Fm-3m ZrO2(111) on R-3m Ca2Pt3O8(0001) was studied in r2SCAN+rVV10 with HSE06 band edges, where its VBM of ZrO2 relative to Ca2Pt3O8 equals -3.24 eV and its CBM of ZrO2 relative to Ca2Pt3O8 equals -1.20 eV.
Within r2SCAN+rVV10 with HSE06 band edges, a monoclinic YTaO4 (11-1)/monoclinic Ba2TiO4 (001) junction is found to have a VBM of YTaO4 relative to Ba2TiO4 of -1.36 eV and a CBM of YTaO4 relative to Ba2TiO4 of -1.49 eV.
Within r2SCAN+rVV10 with HSE06 band edges, an orthorhombic Ag2GeO3 (011)/SnSe (100) [Pnma] junction is found to have a VBM of Ag2GeO3 relative to SnSe of -1.15 eV and a CBM of Ag2GeO3 relative to SnSe of -0.89 eV.
Within r2SCAN+rVV10 with HSE06 band edges, F-43m CdTe(110) on Pbam Ca2SnO4(101) is found to have a VBM of CdTe relative to Ca2SnO4 of 1.88 eV and a CBM of CdTe relative to Ca2SnO4 of -1.30 eV.
Within r2SCAN+rVV10 with HSE06 band edges, a cubic NaCl (100)/rhombohedral KBrO3 (11-20) junction is found to have a VBM of NaCl relative to KBrO3 of -0.281 eV and a CBM of NaCl relative to KBrO3 of 1.62 eV.
Within r2SCAN+rVV10 with HSE06 band edges, a tetragonal ZnSnAs2 (100)/cubic AlP (100) junction is found to have a VBM of ZnSnAs2 relative to AlP of 1.32 eV and a CBM of ZnSnAs2 relative to AlP of -0.305 eV.
Within r2SCAN+rVV10 with HSE06 band edges, Fm-3m RbI(110) on Pnma BaI2(100), fit 2 is found to have a VBM of RbI relative to BaI2 of -0.121 eV and a CBM of RbI relative to BaI2 of 0.588 eV.
a hexagonal WS2 (0001)/orthorhombic OsAs2 (001) junction was studied in r2SCAN+rVV10 with HSE06 band edges, where its VBM of WS2 relative to OsAs2 equals -0.161 eV and its CBM of WS2 relative to OsAs2 equals 0.0887 eV.